According to DFT (r2SCAN), Cd2YSnN in P4/mmm has a basal-plane resistivity scaling figure of merit (ρ0λ) of 26.80 10⁻¹⁶ Ω m², a ρλ along the c-axis of 39.76 10⁻¹⁶ Ω m², an isotropic Poisson ratio (VRH) of 0.292, an isotropic aggregate VP of 4.397 km/s, a polycrystalline transverse sound velocity of 2.383 km/s and a θD from the mean sound velocity of 289.9 K. According to DFT (r2SCAN), BaSrCu in I4mm has a basal-plane resistivity scaling figure of merit (ρ0λ) of 16.57 10⁻¹⁶ Ω m² and a ρλ along the c-axis of 21.58 10⁻¹⁶ Ω m². According to DFT (PBEsol), hexagonal AgBaGe in #187 has a basal-plane resistivity scaling figure of merit (ρ0λ) of 12.67 10⁻¹⁶ Ω m² and a ρλ along the c-axis of 29.25 10⁻¹⁶ Ω m². At the DFT (r2SCAN) level, tetragonal CuNi2Nb in #139 shows a basal-plane resistivity scaling figure of merit (ρ0λ) of 19.14 10⁻¹⁶ Ω m² and a ρλ along the c-axis of 18.08 10⁻¹⁶ Ω m². At the DFT (PBEsol) level, Ti3Mo2Rh in P4/mmm shows a basal-plane resistivity scaling figure of merit (ρ0λ) of 6.023 10⁻¹⁶ Ω m², a ρλ along the c-axis of 13.51 10⁻¹⁶ Ω m², an isotropic Poisson ratio (VRH) of 0.384, an isotropic aggregate VP of 5.686 km/s, a polycrystalline transverse sound velocity of 2.466 km/s and a θD from the mean sound velocity of 336.6 K.